Simulation summary

formula	space group	system	method	remark	result
Ca4Ta2O9	P21/c	V on Ta's site, site 4e at 0.17 0.51 0.34, in the growth that favours it most	r2SCAN with HSE06 band edges	further charges may be stable	formation energy with the Fermi level at midgap 0.84 eV
Zr2WTiTe8	#12	-1.5% biaxial strain in the (100) plane	r2SCAN+rVV10	-	a-axis lattice constant 13.66 angstrom; b lattice parameter 7.522 angstrom; c-axis lattice parameter 6.493 angstrom; crystal density 7.141 g cm⁻³; average nearest-neighbor distance ⟨dNN⟩ 2.788 angstrom; d_min(Zr–first shell) 2.853 angstrom
Sr2PtAl2Ga	#187	-	r²SCAN	-	average volume per atom 26 Å³/atom
Ba2LaCu2VO8	P4/mmm	-	r²SCAN	-	net magnetization 0.0 μB/atom
calcium gallate	#227	-	r2SCAN with spin–orbit coupling	-	valence-band spin splitting 0.00 meV; α (VB spin splitting) 0.00 eV Å; conduction-band spin splitting 0.00 meV; conduction band spin splitting parameter αc 0.00 eV Å
YAgTeS	#166	-	r2SCAN and r2SCAN+rVV10	-	ωLO,max 308 cm⁻¹
TiNbMn	#107	-	r²SCAN	-	ρλ figure of merit along the worst transport axis 12.2 ×10⁻¹⁶ Ω m²
Sr2Ni3GaGe4	#115	-	r²SCAN	-	Vzz(Sr) 2.56 ×10²¹ V/m²; Sr quadrupolar asymmetry parameter ηQ 0.83; modulus of the strontium nuclear quadrupole coupling e²Qq/h 18.9 MHz; highest zero-field quadrupole resonance frequency of the Sr nuclei 2.96 MHz; Vzz(Ga) -3.28 ×10²¹ V/m²; Ga quadrupolar asymmetry parameter ηQ 0.00